Calculations on SSe3Tl3V [R3m] with PET-OMat-S (machine-learned potential) yield a cell volume V (hexagonal axes) of 727.5 Å³ and a number of formula units Z of 3.
Calculations on CuGaSTe [I212121] with PBE+D3(BJ) yield a volume of the conventional unit cell of 363.5 Å³, a number of atoms in the cell of 16 and a volume per atom of 22.72 Å³.
With r²SCAN, we obtain for Ga4PdRh3Y2 [P-4m2] a cell volume V (10 atoms) of 178.0 Å³ and a volume per atom of 17.80 Å³.
With HISS, we obtain for La6Al2O [Fm-3m] a cell volume V (36 atoms) of 1060 Å³.